First-principles data

cubic TiW7 (Im-3m) by DFT (r2SCAN) → volume of the unit cell (16 atoms) 253.1 Å³
orthorhombic Ca2SiO4 (Pbcm) by DFT (r2SCAN) → volume of the unit cell (28 atoms) 366.5 Å³
monoclinic ZrWTe4 (Cm) by r2SCAN+rVV10 → unit-cell volume 1022 Å³, number of atoms in the cell 36
MgMnBr6 (P-31m) by r2SCAN+U+rVV10 → conventional cell volume 229.4 Å³, number of atoms in the cell 8